Simulation summary

Task: estimate the r2SCAN result for Sn₂BaAsN (C222₁, No. 20).
Answer: magnetization M 0.0 μ_B/atom

Task: estimate the r2SCAN+U result for PuCs₂O₂Br₄ (P2₁/c, No. 14).
Answer: magnetization M 0.2 μ_B/atom

Task: estimate the r2SCAN result for beta-NaFeO2-type CdGeN₂.
Answer: magnetization M 0.0 μ_B/atom

Task: estimate the r2SCAN result for Ni₇V (Fm3̄m, No. 225).
Answer: magnetization M 0.3 μ_B/atom

Q: What does r2SCAN give for Dy3Ni6Si2 (Im-3m) (remark: 4f moments left out)?
A: The magnetization M is 0.0 μ_B/atom.

Task: estimate the r2SCAN+rVV10 result for CrCsP₂Se₆S (C2, No. 5).
Answer: magnetization M 0.0 μ_B/atom

Task: estimate the r2SCAN result for Y2Sc6O (I4/mmm).
Answer: magnetization M 0.0 μ_B/atom

Task: estimate the vdW-DF3-opt2 result for Li₂Na₄GeSbS₂ (P4₂/mcm, No. 132).
Answer: magnetization M 0.0 μ_B/atom

Q: What does r2SCAN give for Zn₁₂Gd (I4/mmm, No. 139)?
A: The magnetization M is 0.0 μ_B/atom.

Task: estimate the PBE+D3 result for Fe7C3 (Pnma).
Answer: magnetization M 1.2 μ_B/atom

Task: estimate the r2SCAN result for Sn₄Pa₂O₉ (C2/m, No. 12).
Answer: magnetization M 0.0 μ_B/atom

Task: estimate the r2SCAN+U result for NiFr₆Si₂O₈ (P1̄, No. 2).
Answer: magnetization M 0.0 μ_B/atom

Q: What does r2SCAN give for GaIrRhV (I4̄m2, No. 119)?
A: The magnetization M is 0.1 μ_B/atom.

Q: What does PBEsol give for Ti₃GeC₂ (P6₃/mmc, No. 194)?
A: The magnetization M is 0.0 μ_B/atom.

Q: What does mBEEF give for V₃TaTi₂C₄ (P3̄m1, No. 164) (at 8 gigapascals)?
A: The magnetization M is 0.2 μ_B/atom.

Task: estimate the r2SCAN+rVV10 result for C₂₄H₁₂Cl₄FeO₁₀S₈ (C2/m, No. 12).
Answer: magnetization M 0.1 μ_B/atom